Calculated properties

PBEsol predicts that ordered HfSi0.5Ge1.5N4 [Cm] has a unit cell volume of 303.9 Å³ and a number of atoms in the cell of 28.
WC gives hcp La a unit cell volume of 69.40 Å³ and a number of atoms in the cell of 2.
HSEsol predicts that PtPd2Cu [P4/mmm] has a volume of the conventional unit cell (Z = 1) of 55.29 Å³.
r2SCAN predicts that Pt3InH [Pm-3m] has a volume of the unit cell (Z = 1) of 67.90 Å³.
SevenNet-0 (machine-learned potential) predicts that SrPdO3 [P63mc] has a unit cell volume of 144.2 Å³ and a number of atoms in the cell of 10.
r2SCAN predicts that NiGe64 [R-3m] has a cell volume (hexagonal axes, 195 atoms) of 4411 Å³.
PBEsol gives LiNbSe3 [R3c] a volume of the unit cell (hexagonal axes) of 644.5 Å³ and a number of atoms in the cell of 30.
PET-OMat-S (machine-learned potential) gives Mg7ZnSeTe7 [Pmm2] a cell volume V of 526.8 Å³, a number of formula units Z of 1 and a volume per atom of 32.93 Å³.
HSEsol gives CaSn2Ru(SO4)6 [R3] a volume of the conventional unit cell (hexagonal axes) of 1404 Å³ and a number of formula units Z of 3.
r²SCAN+rVV10 predicts that Cs3CdTe3 [P-1] has a unit cell volume of 607.5 Å³ and a number of atoms in the cell of 14.
r²SCAN+U+rVV10 predicts that Rb2CuVI6 [C2] has a cell volume of 725.2 Å³ and a number of formula units Z of 2.
HSE06 predicts that Ti6ZnAl [Pm-3] has a cell volume V of 130.7 Å³ and a number of formula units Z of 1.
PBEsol predicts that CuAlSe2 [Pmn21] has a cell volume V (Z = 2) of 172.1 Å³ and a volume per atom of 21.51 Å³.
r2SCAN predicts that Zr2CN [P63/mmc] has a cell volume of 102.8 Å³ and a number of formula units Z of 2.
rVV10 gives SrSnBr4 [P2/m] a unit cell volume of 212.0 Å³, a number of formula units Z of 1 and a volume per atom of 35.33 Å³.
r²SCAN+D3(BJ) predicts that VSbO5 [P4/nmm] has a conventional cell volume of 184.9 Å³ and a number of formula units Z of 2.
PET-OMAD-S (machine-learned potential) predicts that NaLuTe2 [P63/mmc] has a unit cell volume of 243.8 Å³ and a number of formula units Z of 2.
SevenNet-l3i5 (machine-learned potential) predicts that TiW2 [Fd-3m] has a unit cell volume of 418.6 Å³ and a number of atoms in the cell of 24.
r2SCAN gives CeIrGe3 [I4mm] a unit-cell volume of 196.5 Å³ and a number of atoms in the cell of 10.
PBEsol gives ordered PbS0.75Se0.25 [Pmmm] a cell volume of 211.1 Å³ and a number of atoms in the cell of 8.
LDA gives SnCuO2 [P4mm] (remark: doubtful: it relaxed to a cell whose proportions differ from the given one's by over 8%) a unit cell volume (4 atoms) of 54.58 Å³.
HSE06+D3 gives C4H8I4Sn [P-421c] a cell volume V (34 atoms) of 667.2 Å³.
r2SCAN predicts that AuPt3 [I4/mmm] has a unit cell volume of 126.4 Å³ and a number of formula units Z of 2.
r2SCAN predicts that BaZnSbH [P4/nmm] has a unit-cell volume of 191.7 Å³ and a number of formula units Z of 2.